ZrP2S6 (P4_2/m) | DFT (r2SCAN) | energy offset between the first and second valence bands: 0.00 eV